Computed values

When ordered Rb$_{0.5}$K$_{0.5}$C in Cc, No. 9 is calculated with DFT-PBEsol, the unit cell volume (32 atoms) is 846.2 Å³.